[DFT-r2SCAN] hexagonal Y5Pt3 in P63/mcm, (0001) face, top layer 2 Y, then Y3Pt3 and, on the other side, top layer Y3Pt3, then 2 Y: mean surface energy = 0.96 J/m², mean tensile surface stress averaged over directions = 1.2 N/m
[DFT-r2SCAN] BaYCoMnO5 in Pm, (001) surface, ending in Ba over O and, on the other side, ending in Co over 2 O: mean surface energy = 0.86 J/m², mean tensile surface stress averaged over directions = 1.7 N/m